[PET-OMat-S (machine-learned potential)] monoclinic V₂WZrC₄ (C2/m): Voigt–Reuss–Hill shear modulus = 159.0 GPa, VRH Young's modulus = 393.3 GPa, Poisson's ratio (Voigt–Reuss–Hill average) = 0.237, polycrystalline P-wave velocity = 7.356 km s⁻¹, isotropic aggregate VS = 4.321 km s⁻¹, ΘD (elastic) = 654.2 K
[EAM (force field)] tetragonal AgCuPd₄Fe₂ (P4/mmm), superlattice, 1/1 stacking: Voigt–Reuss–Hill shear modulus = 45.44 GPa, VRH Young's modulus = 124.5 GPa, second-order elastic constant C11 = 241.5 GPa, second-order elastic constant C12 = 103.9 GPa, second-order elastic constant C13 = 145.3 GPa, second-order elastic constant C33 = 170.9 GPa
[DFT (PBEsol)] rhombohedral Ga₅As₄Sb (R3m): Voigt–Reuss–Hill shear modulus = 37.86 GPa, VRH Young's modulus = 94.91 GPa, second-order elastic constant C11 = 119.2 GPa, second-order elastic constant C12 = 40.40 GPa, second-order elastic constant C13 = 31.82 GPa, second-order elastic constant C33 = 130.6 GPa
[PET-OMAD-S (machine-learned potential)] monoclinic Al₄CuSb₄Te (Cm): Voigt–Reuss–Hill shear modulus = 17.97 GPa, VRH Young's modulus = 48.22 GPa, Poisson's ratio (Voigt–Reuss–Hill average) = 0.342, polycrystalline P-wave velocity = 4.019 km s⁻¹, isotropic aggregate VS = 1.970 km s⁻¹, ΘD (elastic) = 216.4 K
[PET-MAD-S 1.6 (machine-learned potential)] rhombohedral SrNa₄P₂ (R-3m): Voigt–Reuss–Hill shear modulus = 14.66 GPa, VRH Young's modulus = 38.27 GPa, second-order elastic constant C11 = 63.90 GPa, second-order elastic constant C12 = 31.10 GPa, second-order elastic constant C13 = 14.95 GPa, second-order elastic constant C33 = 50.46 GPa
[MACE-MPA-0 (machine-learned potential)] monoclinic MgSrBa₂Se₂S₂ (P2/m), superlattice, 2/2 stacking: Voigt–Reuss–Hill shear modulus = 21.38 GPa, VRH Young's modulus = 55.35 GPa, Poisson's ratio (Voigt–Reuss–Hill average) = 0.294, polycrystalline P-wave velocity = 4.157 km s⁻¹, isotropic aggregate VS = 2.244 km s⁻¹, ΘD (elastic) = 240.7 K
[r2SCAN+D3(BJ)] trigonal P₂Se₃ (P-3m1), using the As₂Se₃ cell parameters: Voigt–Reuss–Hill shear modulus = 16.52 GPa, VRH Young's modulus = 38.40 GPa, second-order elastic constant C11 = 97.35 GPa, second-order elastic constant C12 = 16.02 GPa, second-order elastic constant C13 = 1.62 GPa
[MACE-MPA-0 (machine-learned potential)] Ta2Co6B (Fm-3m): Voigt–Reuss–Hill shear modulus = 116.7 GPa, VRH Young's modulus = 301.8 GPa, second-order elastic constant C11 = 383.3 GPa, second-order elastic constant C12 = 172.6 GPa, second-order elastic constant C44 = 125.0 GPa, Poisson's ratio (Voigt–Reuss–Hill average) = 0.293